Within r²SCAN+rVV10, SrCaIn2Br6 (space group R3) is found to have an E_hull of 55 meV/atom, a cohesive energy per atom of 3.50 eV atom⁻¹ and a crystal density of 3.88 g cm⁻³.
KCdVCl6 (space group Cc) was studied in r²SCAN+U+rVV10, where its E(VB) − E(VB−1) in the spin channel of the valence-band maximum equals 0.00 eV.
BaSrIn2Sn2 (space group P63/mmc) was studied in r2SCAN, where its ωp equals 1.35 eV, its RMS Fermi velocity equals 4.48 ×10⁵ m/s, its ρλ equals 130 ×10⁻¹⁶ Ω m², its minimum plasma energy ħω_p equals 1.03 eV, its maximum plasma frequency equals 1.49 eV and its ρλ along the most favorable axis equals 109 ×10⁻¹⁶ Ω m².
Ni3P-type Ta3Ge was studied in derived from r²SCAN and from the RPA on formation and cohesion (on r²SCAN's orbitals), where its ΔEf(RPA) − ΔEf(DFT) equals 0.00 eV atom⁻¹.
Within r²SCAN+rVV10, C16H14O5 (space group P-1) is found to have an E_hull of 265 meV/atom, a cohesive energy per atom of 5.09 eV atom⁻¹ and a crystal density of 1.51 g cm⁻³.
YHfN2 (space group R-3m) was studied in PET-OMat-S (machine-learned potential), where its elastic stiffness constant C44 equals 156.9 GPa, its Poisson's ratio νH in the Hill approximation equals 0.210, its vL (polycrystal) equals 6.454 km/s, its polycrystalline transverse sound velocity equals 3.908 km/s and its Debye temperature from elastic constants equals 547.8 K.
Within BEEF-vdW, K2In2AsP (space group P-1) (remark: doubtful: it includes the strain energy of another functional's geometry) is found to have a ΔH_mix relative to KInP (C2/m) and KInAs (C2/m) of 1.530 meV/atom.
LaSc3Se6 (space group P21/m) was studied in HSE06, where its computed lowest direct bandgap equals 1.01 eV and its computed electronic band gap Eg with SOC included equals 0.95 eV.